Simulation summary

| crystal | space group | system | method | remark | result |
|---|---|---|---|---|---|
| CoO6PoRa | C2 | - | HSE06 hybrid DFT | - | largest sphere-integrated Co moment magnitude 0.94 μB |
| Au6Pd5Ti | Cmmm | - | r2SCAN meta-GGA | - | Bader partial charge averaged over Ti sites 1.65 e; Bader partial charge averaged over Pd sites -0.04 e; Bader partial charge averaged over Au sites -0.24 e |
| CrSe2 | R3m | - | r2SCAN+rVV10 | - | average QTAIM atomic volume of Cr 10.1 Å^3; average QTAIM atomic volume of Se 25.2 Å^3 |
| LuN3Zr2 | I4/mmm | - | MACE-MPA-0 (machine-learned potential) | without LO-TO splitting | maximum zone-center phonon frequency (no LO-TO splitting) 474 cm^-1 |
| K2S2TeTi | Cmcm | - | r2SCAN+rVV10 | - | bandgap pressure coefficient αP -39.3 meV/GPa; calculated hydrostatic deformation potential of the gap (dE_g/dlnV) 0.99 eV; calculated slope of the minimum direct gap vs. ln(V/V0) 0.99 eV; K 25.2 GPa |
| BaZn2 | C2/c | - | r2SCAN meta-GGA | - | temperature coefficient of resistivity at room temperature 0.34 % per K; electrical resistivity at 77 K 17 μΩ cm; 8 nm wire resistivity at room temperature along the best of three axes 95 μΩ cm; current-weighted average electron MFP ⟨ℓ⟩ at room temperature 3.2 nm; Drude relaxation time at room temperature 5.0 fs; κe (Wiedemann–Franz, 300 K) 9.5 W/(m K) |
| wurtzite ZnO | P63mc | Ga on Zn's site next to a vacancy of O | PBE0 | - | pairing energy for Ga_Zn⁺¹ + V_O⁺² -> (Ga_Zn–V_O)⁺³ (isolated defects minus complex) -1.15 eV; pairing energy for Ga_Zn⁺¹ + V_O⁰ -> (Ga_Zn–V_O)⁺¹ (isolated defects minus complex) -0.41 eV |
| ordered Ga0.5Al0.5P | P-4m2 | Si at the Al position, growth conditions most conducive to defect formation | r2SCAN with HSE06 band edges | - | formation energy (charge +1, Fermi level at VBM) -1.13 eV; formation energy (charge 0, Fermi level at VBM) 1.09 eV; formation energy (charge -1, Fermi level at VBM) 3.87 eV |
| barium hexafluorohafnate | Cmme | - | r2SCAN meta-GGA | - | Ba 5p PDOS per atom integrated over occupied states 5.9; centroid of the occupied Ba 5p PDOS (E_VBM = 0) -8.23 eV; Hf 5d PDOS per atom integrated over occupied states 1.4; centroid of the occupied Hf 5d PDOS (E_VBM = 0) -2.59 eV; F 2p PDOS per atom integrated over occupied states 5.6; centroid of the occupied F 2p PDOS (E_VBM = 0) -1.37 eV |
| BaCoN | Pnma | - | r2SCAN meta-GGA | - | E above hull 0.0 meV per atom; cohesive energy (E_coh) 4.40 eV per atom; ρ 5.62 g/cm3 |
| CoBO3 | R-3c | - | r2SCAN+U | - | incompressibility 241 GPa |
| Sc2SeS2 | Immm | - | HSE06 hybrid DFT | - | calculated minimum direct band gap 2.54 eV |
| Co5Rh3 | I-4m2 | - | DFT (PBEsol) | - | magnetic moment 1.14 μB per atom |
| Fe2RuI8 | C2/m | - | r2SCAN+U+rVV10 | - | E above hull 101 meV per atom; ρ 5.17 g/cm3; E_form (SOC) -0.177 eV per atom |
| BiTi2 | I4/mmm | - | r2SCAN meta-GGA | - | calculated band gap 0.00 eV |
| CuSb2Y | P4/nmm | (001) face, terminated by 2 Sb, with Y beneath | r2SCAN meta-GGA | - | work function Φ 5.09 eV |